With DFT-LDA, we obtain for CaAg (Cmcm) a cell volume (Z = 4) of 198.2 Å³.
Calculations on HfGe (P-3m1) with GGA-PBEsol yield a cell volume (Z = 2) of 79.28 Å³.
Calculations on Sn2TiS3Se3 (R3) with rVV10 yield a cell volume (hexagonal axes, Z = 3) of 660.0 Å³.
With rVV10, we obtain for Sn3SSe5 (R3) a cell volume (hexagonal axes, Z = 3) of 714.6 Å³.